First-principles data

According to r²SCAN, Sn3PdRh2La3 (space group P-62m) has a 400–700 nm absorption cross section per volume of a sphere in water in the small-particle limit of 13 μm²/μm³ and a 700–1350 nm absorption cross section per volume of a sphere in water in the small-particle limit of 3.8 μm²/μm³.
At the r²SCAN level, Ta2Lu4ScYO14 (space group C2/m) shows an electron effective mass of 1.15 m_e.